First-principles data

Formula, Space group, Functional, Conventional cell volume (16 atoms) [Å³]
BaSrAgBi, "F-43m, No. 216", HISS, 565.1